Computed values

Q: What does r²SCAN give for monoclinic La2W2C3 (C2/m, #12)?
A: The absorption cross section per unit volume of a small sphere in water from 400 to 700 nm is 18 μm²/μm³ and the absorption cross section per unit volume of a small sphere in water from 700 to 1350 nm is 5.7 μm²/μm³.

Q: What does r²SCAN give for TaRhIr2 (P4/mmm)?
A: The absorption cross section per unit volume of a small sphere in water from 400 to 700 nm is 5.8 μm²/μm³ and the absorption cross section per unit volume of a small sphere in water from 700 to 1350 nm is 3.6 μm²/μm³.

Q: What does r²SCAN give for tetragonal LaSn2Ge (P4/mmm, #123)?
A: The absorption cross section per unit volume of a small sphere in water from 400 to 700 nm is 13 μm²/μm³ and the absorption cross section per unit volume of a small sphere in water from 700 to 1350 nm is 3.0 μm²/μm³.

Task: estimate the r2SCAN+rVV10 result for tetragonal LaBiS (I4/mmm, #139).
Answer: absorption cross section per unit volume of a small sphere in water from 400 to 700 nm 25 μm²/μm³ and absorption cross section per unit volume of a small sphere in water from 700 to 1350 nm 5.5 μm²/μm³

Q: What does r²SCAN give for orthorhombic YMg4Al2 (Cmmm, #65)?
A: The absorption cross section per unit volume of a small sphere in water from 400 to 700 nm is 11 μm²/μm³ and the absorption cross section per unit volume of a small sphere in water from 700 to 1350 nm is 4.1 μm²/μm³.

Task: estimate the r²SCAN result for tetragonal MnAl (I4_1/amd, #141).
Answer: absorption cross section per unit volume of a small sphere in water from 400 to 700 nm 17 μm²/μm³ and absorption cross section per unit volume of a small sphere in water from 700 to 1350 nm 5.5 μm²/μm³

Task: estimate the r²SCAN result for monoclinic Au3InGa2 (P2_1/m, #11).
Answer: absorption cross section per unit volume of a small sphere in water from 400 to 700 nm 13 μm²/μm³ and absorption cross section per unit volume of a small sphere in water from 700 to 1350 nm 2.8 μm²/μm³

Q: What does r²SCAN give for tetragonal CaIrAs (I4_1md, #109)?
A: The absorption cross section per unit volume of a small sphere in water from 400 to 700 nm is 19 μm²/μm³ and the absorption cross section per unit volume of a small sphere in water from 700 to 1350 nm is 7.6 μm²/μm³.